First-principles data

## trigonal GeMg2Se3 (No. 164)
PBE results
conventional cell volume (Z = 1): 130.2 Å³

## thortveitite-type Cd2O7V2
r2SCAN+rVV10 results
unit cell volume: 305.1 Å³
number of formula units Z: 2
volume per atom: 13.87 Å³

## Ge (Im-3m)
SCAN+rVV10 results
volume of the unit cell (2 atoms): 36.56 Å³

## rhombohedral CoO3Sn (No. 148)
PBEsol results
unit cell volume (hexagonal axes): 336.2 Å³
number of atoms in the cell: 30

## monoclinic BaS2Sn (No. 14)
PET-OMat-S (machine-learned potential) results
unit cell volume (16 atoms): 495.9 Å³

## pyrite-type GeN2
PBEsol results
unit-cell volume (12 atoms): 102.8 Å³

## zinc-blende GaN (No. 216)
optB88-vdW results
cell volume V (Z = 4): 93.76 Å³
volume per atom: 11.72 Å³

## orthorhombic CaCs2Te2 (No. 72)
r2SCAN results
cell volume (Z = 4): 1014 Å³
volume per atom: 50.69 Å³